* ordered Rb0.5K0.5CuH2 (P2/c): DFT (r2SCAN) unit cell volume (16 atoms) 265.6 Å³, volume per atom 16.60 Å³
* V5FeRu2 (Cmmm): DFT-PBEsol volume of the unit cell 201.0 Å³, number of atoms in the cell 16
* Cs2MnI2Cl4 (I4/mmm): hybrid DFT (HSE06) unit-cell volume 632.5 Å³, number of atoms in the cell 18
* HfTa3Al2C2 (P3m1): PET-OMat-S (machine-learned potential) unit cell volume 120.2 Å³, number of atoms in the cell 8, volume per atom 15.02 Å³